Simulation summary

r2SCAN meta-GGA predicts that CaCd2In [Cmcm] has a formation energy per atom of -0.38 eV per atom.
r2SCAN meta-GGA gives orthorhombic sodium lanthanum aluminum sulfide NaLa$_2$AlS$_5$ [#36] a computed minimum direct energy gap of 1.83 eV.
r2SCAN meta-GGA predicts that orthorhombic V-Co-Pt compound V$_4$CoPt$_5$ [#47] has a relative change in magnetic moment per unit volumetric strain, (dM/M)/(dV/V) of 3.12 and a hydrostatic bulk modulus of 219 GPa.
r2SCAN meta-GGA predicts that trigonal SnRaTeO$_6$ [#149] has a V$_{zz}$ at the Ra nucleus of -28.9 ×10²¹ V/m², a Ra quadrupolar asymmetry parameter η$_Q$ of 0.00, a V$_{zz}$ at the Sn nucleus of 4.87 ×10²¹ V/m², a Sn quadrupolar asymmetry parameter η$_Q$ of 0.00, a V$_{zz}$ at the Te nucleus of 1.82 ×10²¹ V/m² and a Te quadrupolar asymmetry parameter η$_Q$ of 0.00.
rSCAN gives a Ga$_\text{Al}^{×}$ center (next to 4 Al, 4 Ga and 4 Nb) in tetragonal ordered NbGa$_{1.5}$Al$_{1.5}$ [#115] (32-atom host supercell) a computed occupied-unoccupied gap of 0.000 eV.
r2SCAN meta-GGA gives hexagonal calcium gallium germanide Ca$_3$Ga$_4$Ge$_2$ [#189] a nearest-neighbour Ga–Ge distance of 2.72 angstrom, a shortest Ga–Ga bond length of 2.81 angstrom and a nearest-neighbour Ca–Ga distance of 2.94 angstrom.
r2SCAN+U gives Na2NiO2 [Cmc21] an E above hull of 0.0 meV atom⁻¹ and a crystallographic density D$_x$ of 3.91 g cm⁻³.
r2SCAN meta-GGA gives an O$_\text{N}$ center (site 3 of 3) in rhombohedral VTi$_4$C$_2$N$_3$ [#160] (1 out of 12) a cell length a of 2.999 angstrom, a c-axis length of 36.78 angstrom, a mean dopant-site bond length (CN = 6) of 2.217 angstrom and a ΔV$_{atom}$/V$_{atom}$ of 0.345 %.
r2SCAN+rVV10 with HSE06 band edges gives a Sn$_\text{Sb}$ center in wurtzite AlSb [#186] an acceptor ionization energy (-1/0) of 0.05 eV and a (-1/0) defect level below the bottom of the conduction band of 1.59 eV.
r2SCAN meta-GGA predicts that monoclinic lanthanum yttrium oxide LaY$_3$O$_6$ [#5] has a formation energy per atom of -3.80 eV per atom.
PBEsol+DMFT gives hexagonal Mn-Sn compound MnSn(10-11) surface [#191] (film 7.4 angstroms in thickness) a computed band gap of 0.00 eV.
r2SCAN meta-GGA predicts that Sr2ScAlO5 [Ima2] (remark: signs depend on the cell's orientation) has an ionic Pockels tensor component r$_{33}$^ion of -2.00 pm/V, an ionic Pockels tensor component r$_{13}$^ion of 0.73 pm/V, an ionic Pockels tensor component r$_{42}$^ion of 0.16 pm/V, an ionic Pockels tensor component r$_{51}$^ion of 0.14 pm/V and an ionic Pockels tensor component r$_{23}$^ion of -0.29 pm/V.
HISS gives monoclinic sodium chloride NaCl$_2$ [#12] (remark: doubtful: it relaxed to a cell whose proportions differ from the given one's by over 8%) a min. optical phonon freq. at Γ (imag. as negative) of 31.04 cm^-1.
r2SCAN meta-GGA gives rhombohedral Ir-Au-Sn compound Ir$_2$AuSn$_4$ [#166] a R at λ = 450 nm of 52 %, a R at λ = 550 nm of 52 %, a R at λ = 633 nm of 50 % and a R at λ = 650 nm of 50 %.
r2SCAN meta-GGA gives La2CoSn4 [Amm2] an incompressibility of 59 GPa.
r2SCAN meta-GGA gives rhombohedral Ni-Pt-Ga-Al compound Ni$_3$PtGa$_3$Al [#146] a plasma frequency of 3.06 eV, an rms band velocity at the Fermi level of 4.12 ×10⁵ m/s, a ρλ of 22.3 ×10⁻¹⁶ Ω m², a lowest plasma frequency ω$_p$ of 3.02 eV, a largest intraband plasma frequency of 3.08 eV and a product of resistivity and electron mean free path along the most favourable axis of 22.1 ×10⁻¹⁶ Ω m².
GW (G0W0@r2SCAN) gives trigonal Bi$_2$Ge$_2$Se$_5$ [#164] a computed band gap of 0.83 eV.
r2SCAN+rVV10 predicts that monoclinic radium iridium chloride RaIrCl$_6$ [#15] has an effective hole mass along the ab-plane normal of 3.8 m₀, an effective mass of holes in the a direction of 24 m₀ and a m$_h$* along b of 36 m₀.
r2SCAN meta-GGA gives orthorhombic La-Ni-Cu compound La$_2$NiCu$_3$ [#44] an incompressibility of 77 GPa.
r2SCAN meta-GGA gives Cd2Hg2Zn4SeS7 [Pm] (+4.5% shear strain between [010] and [001]) a m$_e$* of 0.13 m₀.
r2SCAN+rVV10 predicts that rhombohedral thallium bismuth plutonium selenide Tl$_3$BiPu$_3$Se$_8$ [#166] has a density of states at the Fermi level of 0.74 per eV per atom.
HSE06 hybrid DFT predicts that C13H12MnN8 [P-1] has a computed minimum direct energy gap of 1.94 eV.
r2SCAN meta-GGA gives monoclinic francium yttrium fluoride Fr$_3$YF$_7$ [#8] a cell volume per atom of 23.9 Å³/atom.
r2SCAN meta-GGA predicts that tetragonal Mg-Pt-Au compound Mg$_7$Pt$_2$Au$_2$(110) surface [#139] has a surface formation energy of 0.93 J/m².
r2SCAN meta-GGA predicts that tetragonal Ba-Mg-Ga compound BaMgGa$_3$ [#119] has a shear modulus μ of 34.6 GPa, a tensile modulus of 83.5 GPa, a Poisson ratio of 0.21, a crystallographic density D$_x$ of 5.20 g cm⁻³, a hydrostatic bulk modulus of 47.2 GPa and an A$_U$ of 0.38.
r2SCAN+rVV10 gives triclinic Nb$_4$InTl$_3$O$_8$F$_8$ [#1] a cell volume per atom of 15.4 Å³/atom.
r2SCAN meta-GGA predicts that monoclinic cesium tin oxide Cs$_2$Sn$_2$O$_5$ [#12] has a m$_e$* of 0.37 m₀.
r2SCAN+rVV10 predicts that monoclinic Sn$_2$Mg$_2$As$_3$P [#5] (temp. 300 K) has a median mean free path of heat carriers of 200 nm, a median v$_g$ of heat-carrying phonons of 2.3 km s⁻¹ and a median heat-carrier lifetime of 83 ps.
r2SCAN+U predicts that HgCrMoF6 [P-31c] has a T$_C$ of 25 K, a mean-field estimate of the ordering temperature of 67 K, a T$_{CW}$ of 67 K and a width of the magnon spectrum of 23 meV.
PET-OMat-S (machine-learned potential) gives monoclinic iridium tin selenide IrSnSe [#14] a cell volume per atom of 20.9 Å³/atom.
r2SCAN meta-GGA gives hexagonal calcium copper antimonide CaCuSb [#194] a lightness (L*) of 79, a CIELAB a* of -1, a CIELAB yellow-blue coordinate b* of 1 and a chroma (C*$_{ab}$) of 2.
r2SCAN meta-GGA gives orthorhombic Nb-Mo compound Nb$_{11}$Mo [#65] (remark: metallic, and in good metals electrons carry most of the heat) a K/μ of 8.83, a longitudinal acoustic velocity of 4.89 km s⁻¹, a transverse sound velocity of 1.53 km s⁻¹, an average elastic wave velocity v$_m$ of 1.75 km s⁻¹, a Debye temperature (Θ$_D$) of 199 K and a minimum phonon thermal conductivity of 0.65 W m-1 K-1.